Computed values

formula & symmetry & theory & calculated least direct gap by G0W0 with spin-orbit coupling [eV] & calculated excess of the least direct gap over the band gap by G0W0 with spin-orbit coupling [eV] \\
\hline
Sb(BF4)F4 & P21/c, #14 & G0W0 from r2SCAN (with r2SCAN's spin-orbit coupling added) & 9.97 & 0.04 \\